First-principles data

[DFT-HSE06] Cs5K3Cl8 (space group No. 166): calculated minimum direct energy gap = 6.15 eV, calculated E_g (with SOC) = 6.08 eV